Calculated properties

Task: estimate the MACE-MPA-0 (machine-learned potential) result for SrBa3 (space group I4/mmm).
Answer: unit cell volume (8 atoms) 487.1 Å³

Task: estimate the DFT-PBEsol result for InFe (space group Pm-3m).
Answer: unit cell volume 30.73 Å³ and number of formula units Z 1

Task: estimate the LAK result for defect chalcopyrite HgGa2S4 (space group I-4).
Answer: unit cell volume (14 atoms) 333.8 Å³

Q: What does MACE-MPA-0 (machine-learned potential) give for NbW2 (space group P-3m1)?
A: The unit cell volume is 50.11 Å³, the number of formula units Z is 1 and the volume per atom is 16.70 Å³.